DFT results

## In2HfMg in P4/mmm, No. 123
r2SCAN results
formation energy: -0.2 eV/atom

## Cd4HgSe5 in P3m1, No. 156
r²SCAN+rVV10 results
formation energy: -0.6 eV/atom

## CdHg2Se3 in Cc, No. 9
r²SCAN+rVV10 results
formation energy: -0.4 eV/atom

## CuRbF6 in R-3, No. 148
PET-MAD-S 1.6 (machine-learned potential) results
formation energy: -1.7 eV/atom

## HgPuBr6 in C2/m
r²SCAN+rVV10 results
formation energy: -1.1 eV/atom

## FeBr3 in P1
r²SCAN+U+rVV10 results
formation energy: -0.6 eV/atom
experiment: FeBr3 (hexagonal, R-3): formation enthalpy -267 kJ/mol

## VW5N6 in P-6m2, No. 187
BEEF-vdW results
formation energy: -0.2 eV/atom

## NiCa2Si3 in Fmmm, No. 69
r2SCAN results
formation energy: -0.6 eV/atom

## CdCaAsH in R-3m, No. 166
r2SCAN results
formation energy: -0.7 eV/atom

## Bi3Ba8SbBr4 in R-3m, No. 166
r²SCAN+rVV10 results
formation energy: -1.7 eV/atom

## ZnFeCo2 in P4/mmm, No. 123
PET-OMat-S (machine-learned potential) results
formation energy: 0.0 eV/atom

## Ga6N3PAs2 in P31m, No. 157
r²SCAN+D3(BJ)+SOC results
formation energy: -0.2 eV/atom

## Cr2LuCsO8 in P-3m1, No. 164
r2SCAN results
formation energy: -2.4 eV/atom

## PbPt6Ta in P4/mmm, No. 123
TM results
formation energy: -0.4 eV/atom

## alpha-MoMnO4 in C2/m, No. 12
HSEsol results
formation energy: -2.1 eV/atom
experiment: formation enthalpy -1191.6 kJ/mol, or -2.0584 eV/atom (monoclinic, 298 K)

## NiPtAu2 in P4mm
r2SCAN results
formation energy: 0.0 eV/atom